r2SCAN meta-GGA predicts that B1 Cu1 Ir2 in P6$_3$/mmc, hexagonal has a conventional cell volume of 95.12 Å³ and a number of atoms in the cell of 8.